Calculated properties

1. XeCl2 (xenon(II) chloride) (#139): r2SCAN+D3 ω_max(Γ) without LO-TO splitting 506 cm^-1, Raman shift of the most intense peak 506 cm^-1, differential Raman cross-section per unit volume of the most intense peak above 50 cm⁻¹ 2420.0 10⁻⁹ per cm and steradian, area fraction of the most intense Raman band among all bands above 50 cm⁻¹ (excluding longitudinal modes) 97 %, combined scattering efficiency of all Raman peaks above 50 cm⁻¹ (longitudinal optical phonons omitted) 2484.5 10⁻⁹ per cm and steradian
2. Li3Tl (#225): r2SCAN with the coupling to phonons electronic heat capacity coefficient γel (r2SCAN functional) 5.58 mJ/(mol K²)